Calculated properties

ZrSiC<sub>2</sub> (P6<sub>3</sub>mc) by DFT (PBEsol) => unit cell volume 105.6 Å³, number of formula units Z 2